[DFT (r2SCAN)] CrMn₂Pt [P4/mmm, No. 123]: energy above hull = 0.0 meV/atom, cohesive energy = 4.37 eV/atom, states at Fermi level = 0.34 per eV per atom, unenhanced Sommerfeld coefficient = 3.20 mJ/(mol K²), density = 10.3 g/cm³, formation energy with spin-orbit coupling = -0.463 eV/atom
[DFT (r2SCAN)] HfNbNi₁₄ [P4/mmm, No. 123]: energy above hull = 50 meV/atom, cohesive energy = 5.02 eV/atom, states at Fermi level = 0.69 per eV per atom, unenhanced Sommerfeld coefficient = 26.1 mJ/(mol K²), density = 9.89 g/cm³, formation energy with spin-orbit coupling = -0.147 eV/atom
[DFT (r2SCAN)] Heusler Co2MnSi [Fm-3m]: vibrational entropy (50 K) = 2.0 J/(mol K), vibrational entropy (100 K) = 16.0 J/(mol K), vibrational entropy (200 K) = 55.2 J/(mol K), vibrational entropy (298 K) = 87.6 J/(mol K), vibrational entropy (600 K) = 152.4 J/(mol K), vibrational entropy (1000 K) = 202.4 J/(mol K)
[PBEsol+DMFT] MgPt₅Pd₂ [I4/mmm, No. 139]: electronic heat capacity coefficient γ = 15.600 mJ/(mol K²)
[DFT (r2SCAN)] LaIrZn₂Al [Imm2, No. 44]: energy above hull = 106 meV/atom, cohesive energy = 4.08 eV/atom, states at Fermi level = 0.51 per eV per atom, unenhanced Sommerfeld coefficient = 6.05 mJ/(mol K²), density = 8.41 g/cm³, formation energy with spin-orbit coupling = -0.556 eV/atom
[DFT (r2SCAN)] La₁₁In₆Si₄ [I4/mmm, No. 139]: energy above hull = 3 meV/atom, cohesive energy = 4.34 eV/atom, states at Fermi level = 0.66 per eV per atom, unenhanced Sommerfeld coefficient = 33.0 mJ/(mol K²), density = 6.14 g/cm³
[DFT (r2SCAN)] Ir₂Zn [P-3m1, No. 164]: energy above hull = 72 meV/atom, cohesive energy = 5.33 eV/atom, states at Fermi level = 0.67 per eV per atom, unenhanced Sommerfeld coefficient = 4.77 mJ/(mol K²), density = 17.82 g/cm³, formation energy with spin-orbit coupling = -0.093 eV/atom
[DFT (r2SCAN)] beta-Sb₂O₃: vibrational entropy (50 K) = 18.5 J/(mol K), vibrational entropy (100 K) = 45.5 J/(mol K), vibrational entropy (200 K) = 92.5 J/(mol K), vibrational entropy (298 K) = 129.0 J/(mol K), vibrational entropy (600 K) = 205.5 J/(mol K), vibrational entropy (1000 K) = 267.0 J/(mol K) [measured: standard entropy = 246 J/(mol K) for Sb4O6 (orthorhombic, single crystal, 298 K)]